First-principles data

| Formula | Space group | Method | Result |
|---|---|---|---|
| monoclinic Ga2AsSb | #8 | DFT (PBEsol) | unit cell volume (16 atoms) 409.7 Å³ |
| alpha-quartz germanium(IV) oxide | #154 | DFT (PBEsol) | unit cell volume (9 atoms) 122.6 Å³ |
| orthorhombic BaLa2In2S7 | #55 | r²SCAN+D3 | unit cell volume 586.1 Å³; number of formula units Z 2; volume per atom 24.42 Å³ |
| LiSr15(O2)16 | P1 | r²SCAN0 | unit cell volume 678.7 Å³; number of formula units Z 1 |